Simulation summary

BaHgSe2 [Pmc21] was studied in r2SCAN+rVV10, where its bulk modulus B equals 37 GPa.
WMoTe3Se [P3m1, No. 156] was studied in r2SCAN+rVV10, where its bulk modulus B equals 43 GPa.